DFT results

Within DFT (PBEsol), Fe7Al8 in C2221 is found to have a modulus of elasticity in shear of 66 GPa and a Young modulus of 171 GPa.
Ba4RhCu2Zn in P-6m2 was studied in r2SCAN+rVV10, where its position of the lowest plasmon resonance equals 6.43 eV, its plasmonic FOM (−Re ε/Im ε) at 633 nm equals 0.48, its solar absorptance of an opaque sample equals 45 % and its VLT (10 nm film) equals 44 %.
Within r2SCAN meta-GGA, trigonal BiScIrO6 in No. 163 (remark: may be too low, without LO-TO splitting) is found to have a highest lattice vibrational frequency of 666 cm-1.
Within rVV10, a 2D sheet of monoclinic HfZrTi2S8 in No. 12 (1 monolayer) is found to have a cleaving energy of 0.40 J/m2.
CB electrons in double perovskite Sr2NdTaO6 was studied in HSE06 hybrid DFT, where its absolute Seebeck coefficient S(T = 300 K) at doping level N = 1e+18 cm⁻³ equals -456 μV K⁻¹, its absolute Seebeck coefficient S(T = 300 K) at doping level N = 1e+19 cm⁻³ equals -263 μV K⁻¹, its absolute Seebeck coefficient S(T = 300 K) at doping level N = 1e+20 cm⁻³ equals -109 μV K⁻¹ and its absolute Seebeck coefficient S(T = 300 K) at doping level N = 1e+21 cm⁻³ equals -80 μV K⁻¹.
Within BEEF-vdW, trigonal NbV5 in No. 164 is found to have a near-Fermi-level density of states (DOS, window half-width ≈ 0.2 eV) of 1.716 states/eV per atom.
orthorhombic ZrNi6Al6 in No. 71 was studied in r2SCAN meta-GGA, where its theoretical bandgap equals 0.00 eV.
Within r2SCAN meta-GGA, orthorhombic MgCoCrS4 in No. 74 is found to have a distance to the convex hull of 62 meV atom⁻¹, a cohesive energy per atom of 4.09 eV/atom and a density of 3.53 g/cm3.
Within r2SCAN shifted to the HSE06 gap, Sr2TiSnO6 in C2/m is found to have a refractive index nb at 589 nm of 2.08, a 589 nm index of refraction with vibration direction approximately normal to (100) of 2.09 and a refractive index at 6° from [001] at a wavelength of 589 nm of 2.10.
Within r2SCAN meta-GGA, tetragonal MgTiCu4Al2 in No. 123 is found to have an EFG asymmetry (Cu) of 0.51, an absolute value of the nuclear quadrupole coupling constant of copper of 7.14 MHz and a highest-frequency Cu NQR line of 3.72 MHz.
tetragonal Ca2AuAl7 in No. 99 was studied in r2SCAN meta-GGA, where its stiffness matrix element C11 equals 113 GPa, its stiffness matrix element C12 equals 49.8 GPa, its stiffness matrix element C13 equals 40.0 GPa, its stiffness matrix element C33 equals 158 GPa, its stiffness matrix element C44 equals 50.5 GPa and its stiffness matrix element C66 equals 41.7 GPa.
Within r2SCAN+rVV10, rhombohedral Na4Y3PaSe8 in No. 166 is found to have an average QTAIM atomic volume of Na of 9.4 Å³, an average QTAIM atomic volume of Y of 15.4 Å³, an average QTAIM atomic volume of Pa of 22.0 Å³ and an average QTAIM atomic volume of Se of 37.4 Å³.